Computed values

compound  theory  volume of the unit cell (Z = 4) [Å³]
half-Heusler HfPtPb  vdW-DF3-opt2  265.7